First-principles data

- CaI$_{2}$(0001)/Ba$_{2}$BiSbO$_{6}$(10$\bar{1}$1) interface: r2SCAN+rVV10 interface separation energy 0.19 J m-2, shortest interfacial contact distance 3.61 Å, interface dipole (ID) -0.12 eV